formula; space group; system; functional; result
Ra2InO3F; P4/nmm, #129; -; r2SCAN; "In-site V_zz 6.27 ×10²¹ V/m²; EFG asymmetry (In) 0.00; magnitude of the In quadrupole coupling constant 117 MHz; highest NQR transition frequency for In 19.5 MHz; F-site V_zz 0.24 ×10²¹ V/m²; EFG asymmetry (F) 0.00"
CsCaCO3F; P-6m2, #187; -; LDA; effective mass of electrons 0.51 m₀
C9H6BrClS; P2_1/c, #14; -; r²SCAN+rVV10; "barycentre of the filled part of the Br 4p band referenced to the valence band edge E_v -2.07 eV; per-atom electron population of the occupied Cl(3p) states 5.1; barycentre of the filled part of the Cl 3p band referenced to the valence band edge E_v -3.39 eV"
Na2SnGe2O6(OH)2; P-1, #2; -; r2SCAN; effective mass of electrons 0.42 m₀
KIn2F8; C2/m, #12; -; r²SCAN shifted to the HSE06 gap; "zero-frequency electronic refractive index 1.59; optical dielectric constant 2.53; index of refraction n for 589 nm light 1.63; optical anisotropy Δn in the long-wavelength limit 0.233; birefringence (λ = 589 nm) 0.298; ν_d 16"
CsKCuSb; Cmcm, #63; -; HSE06; computed energy band gap 1.20 eV
CdGaON; Pca2_1, #29; F substitutional on O; HSE06; "charge-state transition level (+/0) referenced to the VBM 1.63 eV; charge-state transition level (+/0) under the CBM 0.02 eV"
Sc3ZnC; Cmcm, #63; -; PBEsol; D(E) averaged from about 0.2 eV below to about 0.2 eV above E_F 1.143 states/eV per atom